Computed values

| crystal | symmetry | system | functional | remark | result |
|---|---|---|---|---|---|
| corundum aluminium oxide | - | diffusion of interstitial tantalum, doubly positive, unpaired electrons: 1 | r2SCAN | this method missed its lab check | ΔEm ([0 0 1] direction) 2.78 eV |
| orthorhombic Al3InP3As | Pmm2, #25 | - | rMGGAC | doubtful: the run may have ended in a false, metastable or unconverged electronic or spin state | calculated smallest valence-to-conduction band gap at the same k-point 2.208 eV |
| trigonal Ce2GeAt2 | P-3m1, #164 | - | r2SCAN+rVV10 | - | calculated density 6.79 g/cc; heat of formation with spin-orbit effects included -1.140 eV atom⁻¹ |
| tetragonal Mg4Sr5Ba | P4/mmm, #123 | - | r2SCAN | - | product of resistivity and electron mean free path along the least favourable axis 57.3 ×10⁻¹⁶ Ω m²; transport spin polarization 6 % |